Calculations on GeRu2O7 (space group Pnma) with r2SCAN+rVV10 yield a net magnetic moment of 0.00 μB per formula unit.

With GGA-PBEsol, we obtain for L12 Fe3Ni a magnetic moment of 6.19 μB per formula unit.

With PBE+D3(BJ), we obtain for niobium vanadium selenide (NbVSe4) (space group P-6m2) a magnetic moment of 1.04 μB/formula unit.

Calculations on tantalum molybdenum nitride (TaMoN2) (space group C2/m) with r²SCAN yield a magnetic moment of 0.00 μB/formula unit.

Calculations on Tl3In2O5(OH)5 (space group Pm) with r2SCAN+rVV10 yield a net magnetic moment of 0.00 μB per formula unit.

With r²SCAN, we obtain for lithium molybdenum bromide (Li3MoBr6) (space group P-62m) a net magnetic moment per f.u. of 0.00 μB.

Calculations on Nb2CrMn3Ru6 (space group C2/m) with GGA-PBEsol (remark: another spin order may be lower) yield a net moment per formula unit of 12.58 μB.

With optB88-vdW, we obtain for cadmium cobalt selenide (CdCoSe2) (space group R3m) (remark: another spin order may be lower) a net magnetic moment per f.u. of 2.28 μB.

With r²SCAN, we obtain for Al3C2N (space group P21/m) a magnetic moment of 0.00 μB/formula unit.

With GGA-PBEsol, we obtain for manganese aluminum silicide (Mn4Al3Si5) (space group P4mm) (remark: the magnetic order is undecided) a magnetic moment of 0.92 μB per formula unit.

With r²SCAN, we obtain for cesium sodium titanium chloride (Cs2NaTiCl6) (space group Fm-3m) a net magnetic moment of 1.0 μB per formula unit.

Calculations on B2 titanium nickelide (space group Pm-3m) with r²SCAN yield a net moment of 0.00 μB/formula unit.